DFT results

When Ca2LaFeO6 (Fm-3m, no. 225) is calculated with DFT-PBEsol (remark: not the ground state), the net moment is 0.30 μB/atom.
When Rb2LiAlBi2 (Ibam) is calculated with r²SCAN + spin-orbit coupling, the valence spin splitting is 0.00 meV, the valence spin splitting coefficient α is 0.00 eV Å, the conduction spin splitting is 0.00 meV and the conduction spin splitting coefficient α is 0.00 eV Å.
When hole transport in Cd3Zn2TeSe4 (Imm2, no. 44) is calculated with HSE06 + spin-orbit coupling, the highest power factor over relaxation time (300 K) is 8.2 ×10¹⁰ W/(m K² s), the highest power factor over relaxation time (600 K) is 15 ×10¹⁰ W/(m K² s) and the highest power factor over relaxation time (900 K) is 21 ×10¹⁰ W/(m K² s).
We ran r²SCAN+rVV10 on U2VSe6 (C2/m, no. 12) and found that its sizes of spin moments (with spin-orbit coupling, U) is 1.57 μB, its sizes of spin moments (with spin-orbit coupling, V) is 1.76 μB and its net spin moment (with spin-orbit coupling) is 4.80 μB per formula unit.
We ran DFT-r2SCAN on Ca5Ag2Al (I4/mcm, no. 140) and found that its colour CIELAB (L*) is 87, its colour CIELAB (a*) is -1, its colour CIELAB (b*) is 1 and its colour CIELAB (C*) is 1.
When Zr2Mo4Ga3C3 (C2/c) is calculated with DFT-r2SCAN, the elastic constant (C46) is 3.5 GPa.
We ran r²SCAN with hybrid band edges on GaN with an a-Si0.6Sc0.4O1.8 overlayer (remark: a learned potential made the glass; this method failed a lab check: barrier for electrons) and found that its electron barrier is 3.22 eV.
When CaCu3SiGe3O12 (R-3, no. 148) is calculated with DFT (LDA), the largest spin moment on one atom is 0.579 μB.
We ran DFT-r2SCAN on Ti8ON3 (Immm, no. 71) and found that its calculated band gap is 0.00 eV.
We ran DFT-r2SCAN on BaBi2O6(11-22) surface (P-31m, no. 162) and found that its surface energy is 0.78 J/m2.
We ran DFT-r2SCAN on Mg2CdC3N6 (C2/m, no. 12) and found that its volume is 11.6 Å³/atom.
We ran DFT-r2SCAN on NdCrS3 (Pnma, no. 62) and found that its density is 5.06 g/cm³ and its energy above competing phases is -13 meV/atom.
When amorphous 76.5ZnO·23.5Ga2O3 is calculated with r²SCAN with HSE06's shift (remark: a learned potential made the glass), the refractive index at 633 nm is 1.965.
We ran DFT-r2SCAN on Ca3Au4Al2 (C2/m) and found that its plasma frequency is 3.98 eV, its rms Fermi velocity is 5.18 ×10⁵ m/s, its resistivity times mean free path is 18.0 ×10⁻¹⁶ Ω m², its lowest plasma frequency is 3.19 eV, its highest plasma frequency is 4.84 eV and its resistivity times mean free path along best axis is 12.1 ×10⁻¹⁶ Ω m².
We ran r²SCAN+rVV10 on CaPdBi (F-43m, no. 216) and found that its mean Bader basin volume (Ca) is 13.9 Å³, its mean Bader basin volume (Pd) is 25.6 Å³ and its mean Bader basin volume (Bi) is 36.2 Å³.
We ran DFT-r2SCAN on Nb3MoIr4 (Pmmm) and found that its plasma frequency is 6.25 eV, its rms Fermi velocity is 5.73 ×10⁵ m/s, its resistivity times mean free path is 7.82 ×10⁻¹⁶ Ω m², its lowest plasma frequency is 5.48 eV, its highest plasma frequency is 6.83 eV and its resistivity times mean free path along best axis is 6.89 ×10⁻¹⁶ Ω m².